Computed values

Hf3S2Se3Te in Cm; HSE06+D3(BJ); unit cell volume: 426.4 Å³; number of formula units Z: 2
GaSbTe3 in Cc; SevenNet-l3i5 (machine-learned potential); unit cell volume: 719.8 Å³; number of formula units Z: 4